Computed values

Task: estimate the MACE-MPA-0 (machine-learned potential) result for beta-CoAl.
Answer: unit cell volume 23.16 Å³ and number of atoms in the cell 2

Task: estimate the DFT-r2SCAN result for ZrCr<sub>2</sub>Se<sub>4</sub> in No. 12.
Answer: unit cell volume 301.8 Å³, number of atoms in the cell 14 and volume per atom 21.56 Å³

Task: estimate the DFT-r2SCAN result for barium thorate in No. 167.
Answer: unit cell volume (hexagonal axes) 551.4 Å³ and number of formula units Z 6

Q: What does DFT-r2SCAN give for Re<sub>2</sub>NaO<sub>2</sub>F<sub>6</sub> in No. 12?
A: The cell volume V (Z = 2) is 301.8 Å³.

Q: What does BEEF-vdW give for CuAuMn<sub>2</sub>N in No. 123?
A: The volume of the conventional unit cell is 65.22 Å³ and the number of formula units Z is 1.

Q: What does PET-OMat-S (machine-learned potential) give for RuNi in No. 123?
A: The conventional cell volume (2 atoms) is 24.67 Å³.

Task: estimate the MACE-MPA-0 (machine-learned potential) result for AgCu<sub>4</sub>NiIr in No. 8.
Answer: unit cell volume 183.0 Å³ and number of atoms in the cell 14

Q: What does MACE-MPA-0 (machine-learned potential) give for VCsN<sub>2</sub> in No. 227?
A: The volume of the conventional unit cell is 592.1 Å³ and the number of atoms in the cell is 32.

Q: What does rigid-ion Morse (force field) give for strontium aluminate in No. 182?
A: The cell volume V (14 atoms) is 196.6 Å³.

Q: What does DFT-PBEsol give for TlY<sub>3</sub> in No. 221?
A: The cell volume V (Z = 1) is 109.5 Å³.

Task: estimate the DFT-r2SCAN result for AlIn<sub>7</sub> in No. 225.
Answer: cell volume V 802.3 Å³ and number of formula units Z 4

Task: estimate the DFT-HSE06 result for PdBaS<sub>2</sub> in No. 63.
Answer: volume of the conventional unit cell (Z = 4) 413.6 Å³